First-principles data

Formula & Space group & Theory & Result \\
\hline
calcite-type ZnCO3 & - & GGA-PBE & volume of the unit cell (hexagonal axes) 294.3 Å³; number of formula units Z 6; volume per atom 9.811 Å³ \\
GaAl3As2BiSb & Cm & HSE06 hybrid DFT & volume of the unit cell 423.9 Å³; number of formula units Z 2; volume per atom 26.49 Å³ \\